Calculated properties

When KF [#225] is calculated with DFT-r2SCAN, the ρ is 2.57 g cm⁻³, the signed distance to the hull of all other phases (positive above) is -549 meV atom⁻¹ and the cohesive energy is 3.79 eV/atom. When KF (Fm-3m) is measured, the density is 2.52 g/cm³ (carobbiite, halite group) and the cohesive energy is 731 kJ/mol, or 3.79 eV per atom (heats of formation). When cubic GeTe [#225] (pressure: 2 GPa) is calculated with HSEsol (remark: doubtful: the result may have an error that comes from the set-up or the analysis), the computed E_g^dir is 0.306 eV.